Within HSE, AlIn₂Y (No. 123) is found to have a G_H of 36.97 GPa, an E_VRH of 93.03 GPa, an elastic constant C11 of 118.2 GPa, an elastic constant C12 of 36.89 GPa, an elastic constant C13 of 39.58 GPa and an elastic constant C33 of 108.7 GPa.
Within r²SCAN, Cd₃SrO₄ (No. 221) (fixed Cd₃HgO₄ cell) is found to have a lowest Γ-point phonon frequency excluding acoustic modes (imaginary reported as negative) of 99.03 cm-1.
Within r²SCAN, GaInZn₂Ag₄ (No. 65) is found to have a lowest Γ-point phonon frequency excluding acoustic modes (imaginary reported as negative) of 27.02 cm-1.
TiMn2Co (F-43m) was studied in r²SCAN, where its reflectance (λ = 450 nm) equals 54 %, its reflectance (λ = 550 nm) equals 58 %, its reflectance (λ = 633 nm) equals 58 % and its reflectance (λ = 650 nm) equals 58 %.
AlV (No. 65) was studied in r²SCAN, where its shear modulus equals 82.1 GPa, its E equals 198 GPa, its transverse contraction ratio equals 0.21, its ρ_calc equals 4.45 g cm⁻³, its hydrostatic bulk modulus equals 110 GPa and its elastic anisotropy index Aᵁ equals 1.6.
Within DFT-LDA, the (101̄0) surface of HfSc₂Mg (No. 166) (5.5 Å thick) is found to have a density of states N(E) averaged over approximately E_F ± 0.2 eV of 1.579 states/eV per atom.
potassium pentafluoromanganate(III) (No. 15) was studied in HSE, where its calculated band gap E_g equals 4.04 eV.
Within the RPA on formation and cohesion (on r2SCAN's orbitals), SbB₃O₆ (No. 5) is found to have an E_f (RPA) of -2.31 eV per atom and a RPA atomization energy per atom of 5.74 eV per atom.
Within r2SCAN+rVV10 with HSE06 band edges, the point defect Cdᵢ in ZnCdTe₂ (No. 156) (remark: further charges may be stable) is found to have a zero-phonon transition energy for electron capture by the q = +2 defect of 0.87 eV, a Franck-Condon shift d_FC for capture of an electron by a center of charge +2 of 0.15 eV, an avg. phonon energy (e⁻ capture at q = +2) of 16 meV, a Huang–Rhys factor S (lower bound, electron capture, q = +2) of 9.6, a classical barrier for nonradiative electron capture in the +2 charge state of 0.87 eV and a PL peak position for radiative electron capture by the +2 charge state of 0.72 eV.
Within r2SCAN+rVV10, In₂SiSeS₂ (No. 12) is found to have a ρ_calc of 4.25 g cm⁻³.
ZnRuSb₆ (No. 12) was studied in r2SCAN+rVV10, where its g(E_F) equals 0.47 per eV per atom.
Within r²SCAN, Ir₅Ta₄Hf (No. 123) is found to have a g(E_F) of 0.71 per eV per atom.